PN4H8I (space group P4/nbm) was studied in r2SCAN+rVV10, where its E above hull equals 11 meV/atom, its cohesive energy of the solid equals 3.53 eV per atom, its crystal density equals 2.20 g/cc and its formation energy per atom including spin-orbit coupling equals -0.462 eV per atom.

Within r²SCAN, Cs3YAc2O6 (space group C2/m) is found to have an E above hull of 15 meV/atom, a cohesive energy of the solid of 5.29 eV per atom, a crystal density of 6.74 g/cc and a formation energy per atom including spin-orbit coupling of -2.771 eV per atom.

Within r2SCAN+rVV10, Rb2NaNpCl6 (space group P21/c) is found to have an E above hull of 32 meV/atom, a cohesive energy of the solid of 3.92 eV per atom, a crystal density of 3.55 g/cc and a formation energy per atom including spin-orbit coupling of -2.341 eV per atom.

Within r2SCAN+U, Mn2OCl2 (space group Fddd) is found to have an E above hull of 59 meV/atom and a crystal density of 3.57 g/cc.